Cr2O2BrF (No. 25) / r²SCAN+U+rVV10 / magnetization: 0.83 T
cubic antiperovskite MgNi3C / r2SCAN meta-GGA / magnetization: 0.12 T / spin polarization at the Fermi level: -65 %
cesium uranium sulfide (CsU2S4) (No. 10) / r²SCAN+rVV10 / magnetization: 0.25 T / spin polarization at the Fermi level: 100 %
Mn-Co-Pd compound Mn2CoPd9 (No. 123) / r2SCAN meta-GGA / magnetization: 0.88 T / spin polarization at the Fermi level: -49 %
Cs2LiCeAt6 (Fm-3m) / r²SCAN+rVV10 / magnetization: 0.025 T
cesium americium bromide (Cs2AmBr5) (No. 62) / r²SCAN+rVV10 / magnetization: 0.22 T
Yb2RuOsO6 (C2/m) / r2SCAN meta-GGA / magnetization: 0.40 T / spin polarization at the Fermi level: -100 %
Rb3Sr2UO6 (C2/m) / r²SCAN+U / magnetization: 0.052 T
NiTiVS4 (Imma) / r2SCAN meta-GGA / magnetization: 0.098 T / spin polarization at the Fermi level: 96 %
Ti-Mn-Co compound Ti3MnCo2 (No. 123) / r2SCAN meta-GGA / magnetization: 0.17 T / spin polarization at the Fermi level: 46 %
rubidium thallium neptunium telluride (Rb3TlNp2Te6) (No. 12) / r²SCAN+rVV10 / magnetization: 0.15 T / spin polarization at the Fermi level: 16 %
TiTa2Se2S4 (No. 156) / r²SCAN+rVV10 / magnetization: 0.087 T / spin polarization at the Fermi level: -56 %
Pt-Ag compound Pt5Ag (No. 123) / r2SCAN meta-GGA / magnetization: 0.090 T / spin polarization at the Fermi level: -8 %
rubidium cerium cobalt chloride (RbCeCo2Cl8) (No. 148) / r²SCAN+U+rVV10 / magnetization: 0.25 T
Hf6CoGa2 (P-62m) / r2SCAN meta-GGA / magnetization: 0.024 T / spin polarization at the Fermi level: -13 %
vanadium oxide (V9O22) (No. 4) / r²SCAN+U / magnetization: 0.031 T
Y-Zr-Ag compound Y4ZrAg5 (No. 123) / r2SCAN meta-GGA / magnetization: 0.060 T / spin polarization at the Fermi level: -1 %
rubidium barium mercury fluoride (Rb2BaHgF8) (No. 10) / r2SCAN meta-GGA / magnetization: 0.10 T
strontium indium nitride (Sr4InN) (No. 63) / r²SCAN+rVV10 / magnetization: 0.008 T / spin polarization at the Fermi level: 67 %
La5CoSn (P4/mmm) / r2SCAN meta-GGA / magnetization: 0.079 T / spin polarization at the Fermi level: 21 %
Nb-Ni-Pt compound NbNi4Pt (No. 216) / r2SCAN meta-GGA / magnetization: 0.16 T / spin polarization at the Fermi level: -19 %
Ni-Rh-Au compound Ni14RhAu (No. 38) / r2SCAN meta-GGA / magnetization: 0.72 T / spin polarization at the Fermi level: -68 %
FeCoPd2 (Cm) / r2SCAN meta-GGA / magnetization: 1.26 T / spin polarization at the Fermi level: -50 %
NiAmAtO6 (No. 149) / r²SCAN+U / magnetization: 0.60 T / spin polarization at the Fermi level: 88 %
copper chromium bromide (Cu2CrBr6) (No. 15) / r²SCAN+U+rVV10 / magnetization: 0.10 T / spin polarization at the Fermi level: 100 %
Gd3NiPdAgIn3 (No. 174) / r2SCAN meta-GGA / magnetization: 1.32 T / spin polarization at the Fermi level: -20 %
Na3Sr2EuBiSb2 (No. 38) / r²SCAN+rVV10 / magnetization: 0.29 T
pyrochlore Bi2Rh2O7 / r2SCAN meta-GGA / magnetization: 0.031 T / spin polarization at the Fermi level: -9 %
TiVMoPt (F-43m) / r2SCAN meta-GGA / magnetization: 0.20 T / spin polarization at the Fermi level: 77 %
Y-Mg-Fe compound YMgFe (No. 12) / r2SCAN meta-GGA / magnetization: 0.34 T / spin polarization at the Fermi level: -30 %
GdHg (Pm-3m) / r2SCAN meta-GGA / magnetization: 1.75 T / spin polarization at the Fermi level: 17 %
manganese iron tin nitride (Mn6FeSnN2) (No. 123) / r2SCAN meta-GGA / magnetization: 1.56 T / spin polarization at the Fermi level: -6 %